We ran r²SCAN on BaPdIn6 [P4/mmm] and found that its avg. Bader vol. (Ba) is 29.2 Å^3, its avg. Bader vol. (Pd) is 22.9 Å^3 and its avg. Bader vol. (In) is 26.8 Å^3.

We ran r²SCAN+rVV10 on As3Sb [R-3m, rhombohedral] and found that its electronic density of states at the Fermi level N(EF) is 0.12 per eV per atom.

When Co6Si2Sn4Zr [P-6m2, hexagonal] is calculated with PET-OMat-S (machine-learned potential), the V/N is 14.8 Å3/atom.

We ran r²SCAN on AlCr2Pt5 [Pbam, orthorhombic] and found that its closest Pt–Al contact distance is 2.59 Å and its closest Cr–Pt contact distance is 2.67 Å.

We ran r²SCAN on Ag2LiS4U [P2/m, monoclinic] and found that its E_form is -1.02 eV/atom.

When LaTe2 [Pma2, orthorhombic] is calculated with r²SCAN+rVV10 (remark: only rough, in a semimetal), the principal plasma energy ratio ħω_p,mid/ħω_p,max is 0.73.

When ordered Ba0.5Ca0.5SnO3 [Pmn2_1, orthorhombic] is calculated with r²SCAN, the C44 is 76.1 GPa, the C55 is 86.7 GPa and the C66 is 89.9 GPa.

When p-type carriers in Se3SiTl2 [P-1, triclinic] is calculated with r²SCAN + spin-orbit coupling, the maximum PF/τ at 300 K with a Seebeck coefficient of at least 100 μV/K in magnitude is 11 ×10¹⁰ W/(m K² s).

When B8BeC2Ti7 [P-3m1, trigonal] (partner: Cu(001)) is calculated with r²SCAN+rVV10, the Wad on Cu(001) (r²SCAN+rVV10) is 4.43 J m⁻² and the adhesion-to-cohesion ratio for contact with copper (001) at the r²SCAN-rVV10 level is 1.08.

When Os2Si2Tm [I4/mmm, tetragonal] is calculated with r²SCAN, the 5d-projected electron count per Tm site in the occupied bands is 2.0, the mean energy of the filled thulium 5d states measured from the Fermi level is -3.02 eV, the 5d-projected electron count per Os site in the occupied bands is 7.3, the mean energy of the filled osmium 5d states measured from the Fermi level is -2.73 eV, the 3p-projected electron count per Si site in the occupied bands is 2.8 and the mean energy of the filled silicon 3p states measured from the Fermi level is -4.10 eV.

We ran r²SCAN on HfPtRhSc [F-43m, cubic] and found that its G is 40.5 GPa, its elastic modulus is 113 GPa, its Poisson's ratio ν is 0.39, its crystal density is 12.4 g/cm3, its bulk modulus of elasticity is 170 GPa and its universal anisotropy factor AU is 0.75.

When F2INa [P6_3/mmc, hexagonal] is calculated with r²SCAN, the wavenumber of the lowest-lying optical phonon at the Brillouin zone centre (negative if imaginary) is -67.13 cm-1.

When KEuCu2F8 [I422] is calculated with r²SCAN+U, the theoretical min. direct gap is 0.95 eV.

We ran r²SCAN on CaHTl [P4/nmm, tetragonal] and found that its closest Ca–H contact distance is 2.28 Å and its Tl–Tl nearest-neighbor distance is 3.25 Å.

When I3Pr3Pt [I4_132, cubic] is calculated with r²SCAN+rVV10, the V/N is 34.9 Å3/atom.

We ran r²SCAN on GaNb4S4Se4 [F-43m, cubic] and found that its avg. Bader vol. (Ga) is 14.6 Å^3, its avg. Bader vol. (Nb) is 13.5 Å^3, its avg. Bader vol. (Se) is 27.2 Å^3 and its avg. Bader vol. (S) is 25.3 Å^3.

We ran r²SCAN on NiRh5Zn4 [P4/mmm] and found that its magnetization is 0.22 T and its P(EF) is -20 %.

When FeGaMnNi4Si [P4/mmm, tetragonal] (superlattice with 1/1 periodicity) is calculated with MACE-MPA-0 (machine-learned potential), the V/N is 11.7 Å3/atom.

We ran r²SCAN on MnPd9Ga2 [P4/mmm] and found that its closest Pd–Ga contact distance is 2.72 Å, its Pd–Pd nearest-neighbor distance is 2.72 Å and its closest Mn–Pd contact distance is 2.75 Å.

When the (113) surface of Hf2TiNb3O9N3 [P21] is calculated with r²SCAN, the γ_surf is 1.36 J m⁻².

We ran r²SCAN on a Nb3Ni2Si(1 2 3) slab [Imma, orthorhombic] (nonmagnetic calculation) and found that its γ_surf is 2.51 J m⁻².

In the lab, Bi (amorphous) shows an electron–phonon coupling constant of 2.46 (tunnelling). When Bi [P-3m1, trigonal] is calculated with linear response in r²SCAN, the electron-phonon coupling constant λ (r2SCAN) is 0.16.

We ran r²SCAN+rVV10 on C8H4N16O2 [P21/c] and found that its closest H–N contact distance is 1.03 Å, its closest C–H contact distance is 1.08 Å, its N–N nearest-neighbor distance is 1.26 Å, its closest C–N contact distance is 1.31 Å and its closest O–N contact distance is 1.34 Å.

When Pd3Ta [I4/mmm, tetragonal] (keeping the TaNi3 lattice) is calculated with PBEsol, the theoretical energy gap is 0.00 eV.

We ran r²SCAN on C2PdRb2 [P-3m1, trigonal] (300 K) and found that its volumetric heat capacity at constant volume is 1.32 MJ/(m³ K).

We ran r²SCAN on pyrite-type FeSe2 (300 K) and found that its median phonon mean free path for heat conduction is 36 nm, its median heat-carrier speed is 3.0 km/s and its median lifetime of heat-carrying phonons is 12 ps.

We ran r²SCAN on AgCu3 [P4/nmm, tetragonal] and found that its plasma frequency along the a axis is 8.8 eV and its ωp (E ∥ c) is 8.2 eV.

We ran HSE06 on LiLa2FeO6 [R-3] (remark: not the ground state) and found that its E_form is -2.54 eV/atom.

We ran r²SCAN on NbSc5Zn4 [P4/mmm, tetragonal] and found that its mean atoms-in-molecules (AIM) charge on Sc is 1.41 e, its mean atoms-in-molecules (AIM) charge on Nb is -1.33 e and its mean atoms-in-molecules (AIM) charge on Zn is -1.43 e.

We ran r²SCAN on ordered Sr0.5Ca0.5MgSi [P-3m1, trigonal] and found that its plasma energy ħω_p is 1.63 eV, its rms band velocity at the Fermi level is 5.27 ×10⁵ m/s, its electrical resistivity times electron MFP is 102 ×10⁻¹⁶ Ω m², its ωp,min is 1.52 eV, its largest principal value of ωp is 1.83 eV and its resistivity × MFP along the best axis is 90.7 ×10⁻¹⁶ Ω m².

When a BaBi2SSc2(0 0 1) slab [P4/mmm, tetragonal] (top layer a half layer of Ba, then Bi) is calculated with r²SCAN+rVV10, the γ_surf is 0.52 J m⁻².

We ran r²SCAN on MgPd3 [Pmmn] and found that its 4d-projected local density of states at the Fermi level per eV per palladium atom is 0.62.